Computed values

Within r2SCAN, Sr2ZrPt7Ge3 [I-4m2] is found to have a volume of 19.1 Å^3/atom.
trigonal Pt9CdIn2 [P-3m1] was studied in HISS, where its volume equals 15.9 Å^3/atom.
Within r2SCAN+rVV10, rhombohedral MgCoNi3O8 [R-3m] (+1.5% (11-20) biaxial strain) is found to have a volume of 10.1 Å^3/atom.
hexagonal BiSeBr [P63mc] was studied in r2SCAN+rVV10, where its volume equals 31.6 Å^3/atom.
orthorhombic La3NiN [Pnma] was studied in r2SCAN, where its volume equals 23.7 Å^3/atom.
tetragonal ZnAl2Te4 [P-42m] was studied in PET-OMAD-S (machine-learned potential), where its volume equals 29.7 Å^3/atom.
monoclinic KNaPuSe3 [P21/m] was studied in r2SCAN+rVV10, where its volume equals 28.1 Å^3/atom.
monoclinic LiAsF6 [C2/m] was studied in r2SCAN, where its volume equals 12.2 Å^3/atom.
Within PBEsol, trigonal Co2Al2Si [P-3m1] is found to have a volume of 12.6 Å^3/atom.
orthorhombic CsPtUSe3 [Cmcm] was studied in r2SCAN+rVV10, where its volume equals 28.2 Å^3/atom.
Within r2SCAN, trigonal Ti10C9Bi [P3m1] is found to have a volume of 11.2 Å^3/atom.
orthorhombic YAu2Zn5 [Immm] was studied in r2SCAN, where its volume equals 17.6 Å^3/atom.
Within r2SCAN+rVV10, NbPdTe2 [P21/c] is found to have a volume of 24.5 Å^3/atom.
FePSe [P21/c] was studied in r2SCAN, where its volume equals 14.5 Å^3/atom.
Within r2SCAN+rVV10, monoclinic CsLiBaBr4 [P21/m] is found to have a volume of 34.5 Å^3/atom.
Within r2SCAN+rVV10, tetragonal Nb3Ni2 [I4/mmm] is found to have a volume of 15.0 Å^3/atom.